Calculations on stannite Cu2HgSnS4 with MACE-MPA-0 (machine-learned potential) yield a unit cell volume of 351.4 Å³, a number of formula units Z of 2 and a volume per atom of 21.96 Å³.
With MACE-MPA-0 (machine-learned potential), we obtain for In4ZrTe4 (P-1) a unit-cell volume (9 atoms) of 289.3 Å³.
With HSE06 hybrid DFT, we obtain for YInO3 (Pnma) a unit-cell volume (Z = 4) of 257.6 Å³ and a volume per atom of 12.88 Å³.
With r2SCAN meta-GGA, we obtain for monoclinic Cd5ZnS2Te4 (Cm, #8) a unit cell volume (24 atoms) of 732.8 Å³ and a volume per atom of 30.54 Å³.
With DFT (PBEsol), we obtain for cubic perovskite SrTaO3 (Pm-3m) a conventional cell volume of 65.10 Å³ and a number of formula units Z of 1.
Calculations on orthorhombic hafnia (Pbca, #61) with r2SCAN meta-GGA yield a unit cell volume of 309.2 Å³ and a number of atoms in the cell of 24.
With SOGGA, we obtain for cubic Ta3Ni (Pm-3n, #223) a unit cell volume of 127.3 Å³, a number of formula units Z of 2 and a volume per atom of 15.92 Å³.
With rVV10, we obtain for triclinic C12H24N2Te2 (P-1, #2) a unit-cell volume of 393.2 Å³ and a number of atoms in the cell of 40.
With MACE-MPA-0 (machine-learned potential), we obtain for monoclinic Co5IrCu2Al6 (Pm, #6) a unit cell volume (14 atoms) of 183.6 Å³.
With DFT (PBEsol), we obtain for Si2N2O (Cmc21) a unit-cell volume of 239.8 Å³ and a number of atoms in the cell of 20.
With r2SCAN meta-GGA, we obtain for tetragonal CrAsSiO (P4/nmm, #129) a unit cell volume of 146.2 Å³ and a number of atoms in the cell of 8.
With PET-OMat-S (machine-learned potential), we obtain for CuCoSnSe4 (Imma) a cell volume of 596.9 Å³ and a number of formula units Z of 4.